compound  space group  functional  unit cell volume [Å³]  number of formula units Z
Li2BaSiSe4  I-42m, tetragonal  PBEsol+D3  383.1  2
HfZr2C3  I4/mmm, tetragonal  PBE  154.7  2